Calculated properties

Task: estimate the r2SCAN result for YMgIn (P6̄2m, hexagonal).
Answer: lattice vibrational entropy at 50 K 12.6 J/(mol K), lattice vibrational entropy at 100 K 39.9 J/(mol K), lattice vibrational entropy at 200 K 82.2 J/(mol K), lattice vibrational entropy at 298 K 109.8 J/(mol K), lattice vibrational entropy at 600 K 160.8 J/(mol K) and lattice vibrational entropy at 1000 K 198.9 J/(mol K)

Q: What does PBEsol+DMFT give for Pd₈Al (C2/m, monoclinic) (in the unit cell of Au₈Al)?
A: The Sommerfeld constant is 28.287 mJ/(mol K²).

Q: What does r2SCAN give for Ca₆Zn₅Ga (Cmmm, orthorhombic)?
A: The ΔE_hull is 32 meV/atom, the atomization energy per atom is 2.17 eV/atom, the electronic density of states at the Fermi level N(EF) is 0.60 per eV per atom, the γ_bare is 16.9 mJ/(mol K²) and the volumetric mass density is 3.62 g cm⁻³.

Task: estimate the PBEsol+DMFT result for the (11-20) surface of RuRhCoAl (P3m1) (4.1 Å film).
Answer: Sommerfeld constant 67.52 mJ/(mol K²)

Q: What does r2SCAN give for CrNi5Zn4 (P4/mmm)?
A: The ΔE_hull is 10 meV/atom, the atomization energy per atom is 3.46 eV/atom, the electronic density of states at the Fermi level N(EF) is 0.47 per eV per atom, the γ_bare is 11.0 mJ/(mol K²) and the volumetric mass density is 8.68 g cm⁻³.

Task: estimate the PBEsol+DMFT result for RbMoSeO₆ (P312, trigonal) (uniaxial [112̄0] strain of +3%).
Answer: Sommerfeld constant 5.472 mJ/(mol K²)

Task: estimate the PBEsol+DMFT result for Co₂Cu₂In₂BiSb (Pm, monoclinic).
Answer: Sommerfeld constant 14.656 mJ/(mol K²)

Task: estimate the r2SCAN result for Sr₂Rh₄Sn₃Ge (P4̄m2, tetragonal).
Answer: ΔE_hull 56 meV/atom, atomization energy per atom 4.57 eV/atom, electronic density of states at the Fermi level N(EF) 0.47 per eV per atom, γ_bare 11.1 mJ/(mol K²), volumetric mass density 7.87 g cm⁻³ and formation energy per atom including spin-orbit coupling -0.663 eV/atom

Q: What does r2SCAN give for ordered RhSn₀.₂₅Si₀.₇₅ (Pm, monoclinic)?
A: The ΔE_hull is 95 meV/atom, the atomization energy per atom is 5.56 eV/atom, the electronic density of states at the Fermi level N(EF) is 0.45 per eV per atom, the γ_bare is 2.10 mJ/(mol K²), the volumetric mass density is 8.51 g cm⁻³ and the formation energy per atom including spin-orbit coupling is -0.676 eV/atom.

Task: estimate the PBEsol+DMFT result for Ti₄C₅ (I4/m, tetragonal).
Answer: Sommerfeld constant 7.992 mJ/(mol K²)

Task: estimate the r2SCAN result for Ca₅Ga₃ (I4/mcm, tetragonal).
Answer: lattice vibrational entropy at 50 K 40.0 J/(mol K), lattice vibrational entropy at 100 K 121.6 J/(mol K), lattice vibrational entropy at 200 K 240.8 J/(mol K), lattice vibrational entropy at 298 K 316.0 J/(mol K), lattice vibrational entropy at 600 K 452.8 J/(mol K) and lattice vibrational entropy at 1000 K 554.4 J/(mol K)

Q: What does r2SCAN give for Nb₃Co₃Ir₂ (Pmmm, orthorhombic)?
A: The ΔE_hull is 81 meV/atom, the atomization energy per atom is 6.23 eV/atom, the electronic density of states at the Fermi level N(EF) is 0.67 per eV per atom, the γ_bare is 12.64 mJ/(mol K²), the volumetric mass density is 12.31 g cm⁻³ and the formation energy per atom including spin-orbit coupling is -0.265 eV/atom.

Q: What does PBEsol give for CrVO4-type AlPO₄?
A: The lowest Γ-point phonon frequency excluding acoustic modes (imaginary reported as negative) is 220.2 cm-1, the coefficient of linear expansion at 300 K averaged over the three principal axes is 7.933 10⁻⁶/K, the average Grüneisen parameter at 300 K is 1.080, the constant-pressure heat capacity (Cp) at 300 K is 92.40 J/(mol K) and the entropy at 298.15 K is 69.54 J/(mol K).
In experiments on AlPO4 (hexagonal, P3121), the standard entropy is 91 J/(mol K) (298.15 K). In experiments on AlPO4 (high cristobalite, cubic, F-43m), the linear thermal expansion coefficient is 1.93 10⁻⁶/K (above transition at 202 C, high-temperature XRD). In experiments on AlPO4 (phase not stated), the heat capacity is 22.27 cal/(mol K) (298 K). In experiments on AlPO4 (α-quartz type, P3121), the Grüneisen parameter is 0.608 (298 K, ultrasonic pulse).

Task: estimate the PBEsol+DMFT result for Rh₄Co₅ (I4/mmm, tetragonal).
Answer: Sommerfeld constant 81.981 mJ/(mol K²)

Q: What does a learned potential, harmonic, at constant volume, without any electrons' part, on a structure that the potential relaxed and DFT didn't give for Sr₂₄MnHf₃O₃₂ (Pm3̄m, cubic)?
A: The harmonic phonon heat capacity at 298 K calculated with a machine-learned potential is 1284 J/(mol K).

Q: What does r2SCAN give for Heusler Co₂TiSi?
A: The heat capacity at constant volume (50 K) is 8.4 J/(mol K), the heat capacity at constant volume (100 K) is 39.6 J/(mol K), the heat capacity at constant volume (200 K) is 75.6 J/(mol K), the heat capacity at constant volume (298 K) is 87.6 J/(mol K), the heat capacity at constant volume (600 K) is 96.4 J/(mol K) and the heat capacity at constant volume (1000 K) is 98.4 J/(mol K).